Calculated properties

At the MACE-MPA-0 (machine-learned potential) level, Si5C in P3m1 (biaxially strained by -0.8% in the (0001) plane) shows an elastic strain energy of 0.903 meV per atom and a mean in-plane normal stress in the tension-positive convention of -1.053 GPa.
At the PET-OMat-S (machine-learned potential) level, LaY3Co2In2 in Cm (biaxially strained by -1% in the (001) plane) shows an elastic strain energy of 1.419 meV per atom and a mean in-plane normal stress in the tension-positive convention of -0.933 GPa.
At the LDA level, InGaPAs in Pmm2 (-2.4% axial strain in the [001] direction) shows an elastic strain energy of 2.914 meV per atom and an applied uniaxial stress (σ > 0 for tension) of -1.593 GPa.
According to r2SCAN, ScInAl2N4 in R-3m (biaxially strained by -3.6% in the (0001) plane) has an elastic strain energy of 50.78 meV per atom and a mean in-plane normal stress in the tension-positive convention of -23.56 GPa.
At the PET-MAD-S 1.6 (machine-learned potential) level, B2PAs in P-4m2 (-1.2% axial strain in the [100] direction) shows an elastic strain energy of 1.702 meV per atom and an applied uniaxial stress (σ > 0 for tension) of -3.865 GPa.
According to EAM (force field), Ti2PtAl3 in P6_3/mmc (biaxially strained by +3% in the (0001) plane) has an elastic strain energy of 8.378 meV per atom and a mean in-plane normal stress in the tension-positive convention of 2.700 GPa.
At the GFN1-xTB (tight binding) level, beta-Si3N4 in P63/m (+1% biaxial strain in the (0001) plane) shows an elastic strain energy of 2.890 meV per atom and a mean in-plane normal stress in the tension-positive convention of 4.036 GPa.
According to PET-OMat-S (machine-learned potential), Pt4CoAl5 in P4/mmm (+4.5% shear deformation between [001] and [100]) has an elastic strain energy of 7.116 meV per atom and a shear stress τ of 3.574 GPa.
At the PBEsol level, Ba2Nb2O7 in C2/m (+1.5% axial strain in the [010] direction) shows an elastic strain energy of 0.301 meV per atom and an applied uniaxial stress (σ > 0 for tension) of 0.330 GPa.
According to PBEsol, Ba3Sn5 in Cmcm (+3% biaxial strain parallel to (001), zero out-of-plane strain) has an elastic strain energy of 13.30 meV per atom and a mean in-plane normal stress in the tension-positive convention of 2.074 GPa.
At the MACE-MPA-0 (machine-learned potential) level, SnSi6C in P-42m (+1.2% biaxial strain in the (001) plane) shows an elastic strain energy of 1.609 meV per atom and a mean in-plane normal stress in the tension-positive convention of 1.146 GPa.
According to PET-MAD-S 1.6 (machine-learned potential), zincblende magnesium telluride (-3% axial strain in the [111] direction) has an elastic strain energy of 4.351 meV per atom and an applied uniaxial stress (σ > 0 for tension) of -1.359 GPa.